Simulation summary

Task: estimate the DFT-r2SCAN result for CaRh<sub>5</sub>Sb<sub>2</sub> in Immm, #71.
Answer: density of states at the Fermi level with spin-orbit coupling 0.78 per eV per atom

Q: What does r²SCAN+rVV10 give for a (100) slab of Bi<sub>3</sub>InSn<sub>2</sub>Se<sub>8</sub> in C2/m, #12 (outermost layer Sn, subsurface 2 Se)?
A: The surface formation energy is 0.38 J/m^2.

Q: What does DFT-r2SCAN give for TlCoTe2 in P-3m1?
A: The theoretical density is 8.37 g/cm3, the energy above the convex hull of competing phases is 58 meV/atom, the crystal binding energy relative to isolated atoms is 3.01 eV/atom and the density of states at the Fermi energy is 0.29 per eV per atom.

Q: What does DFT-r2SCAN give for AgAsO<sub>3</sub> in R-3, #148?
A: The avg. Bader charge (Ag) is 0.71 e, the avg. Bader charge (As) is 2.84 e and the avg. Bader charge (O) is -1.18 e.

Q: What does DFT-r2SCAN give for NiIrPt<sub>6</sub> in I4/mmm, #139?
A: The number of 3d electrons per nickel atom in filled states is 8.6, the E<sub>F</sub>-referenced center of mass of the occupied Ni 3d partial DOS is -2.38 eV, the number of 5d electrons per iridium atom in filled states is 7.9, the E<sub>F</sub>-referenced center of mass of the occupied Ir 5d partial DOS is -3.33 eV, the number of 5d electrons per platinum atom in filled states is 8.9 and the E<sub>F</sub>-referenced center of mass of the occupied Pt 5d partial DOS is -3.59 eV.

Q: What does DFT-r2SCAN give for Fe<sub>2</sub>Pd<sub>3</sub>Al<sub>6</sub> in P-3m1, #164?
A: The V/N is 14.3 A^3/atom.

Q: What does PET-OMat-S (machine-learned potential) give for W5Cu in Cmmm?
A: The lowest optical phonon frequency at Γ (imaginary shown as negative) is 76.16 cm-1.

Task: estimate the perturbation theory (r²SCAN) result for HgZnSe<sub>2</sub> in Pna2<sub>1</sub>, #33 (temperature: 900, bands: hse06, carriers: electrons, doping: 19).
Answer: high-frequency dielectric constant used as input to AMSET 8.6